DFT results

formula; space group; method; result
Ni2AlGe3; C2221; r²SCAN; "volume of the conventional unit cell 343.4 Å³; number of atoms in the cell 24"
RuNiSi; Pnma, orthorhombic; MACE-MPA-0 (machine-learned potential); "unit cell volume 143.1 Å³; number of atoms in the cell 12"